Computed values

## C₆H₁₄N₄O₆ (P2₁/c, no. 14)
r2SCAN+rVV10 results
electron mass (at 11° from the normal to the bc plane): 12 m_e
electron mass (along b): 21 m_e
electron mass (at 11° from c): 36 m_e